DFT results

Within r2SCAN meta-GGA, Ni2RhIr2 (P-3m1, #164) is found to have a unit cell volume (Z = 1) of 64.70 Å³ and a volume per atom of 12.94 Å³.